Simulation summary

| Compound | Theory | Remark | Computed insulator gap [eV] |
|---|---|---|---|
| GaN with an amorphous Si0.4Hf0.6O2 overlayer | dielectric-dependent PBE0 | a learned potential made the glass | 7.38 |
| amorphous Sc0.7Ga0.3O1.5 on 4H-SiC | dielectric-dependent PBE0 | a learned potential made the glass | 5.709 |
| 4H-SiC with an amorphous Si0.6Zr0.4O1.71N0.19 overlayer | dielectric-dependent PBE0 | a learned potential made the glass | 6.633 |
| GaN with an amorphous Zr0.8Ba0.2O1.8 overlayer | dielectric-dependent PBE0 | a learned potential made the glass | 5.974 |
| 1L WS2 with an amorphous Si0.9Y0.1O1.95 overlayer | dielectric-dependent PBE0 | a learned potential made the glass; this method failed its lab check | 8.855 |
| GaN with an amorphous Sc0.5Y0.5O1.09N0.27 overlayer | dielectric-dependent PBE0 | a learned potential made the glass | 4.120 |